Computed values

Within HSE06, InAlSb2 in P-4m2 is found to have a cell volume per atom of 32.0 Å³ per atom. Within r²SCAN+rVV10, amorphous silicon aluminum oxynitride (Si0.56Al0.44O1.55N0.153) (remark: a learned potential made the glass) is found to have an isochoric specific heat capacity from harmonic phonons at 100 K of 0.244 J/(g K), an isochoric specific heat capacity from harmonic phonons at 150 K of 0.405 J/(g K), an isochoric specific heat capacity from harmonic phonons at 200 K of 0.543 J/(g K), an isochoric specific heat capacity from harmonic phonons at 250 K of 0.659 J/(g K), an isochoric specific heat capacity from harmonic phonons at 300 K of 0.754 J/(g K) and an isochoric specific heat capacity from harmonic phonons at 400 K of 0.895 J/(g K).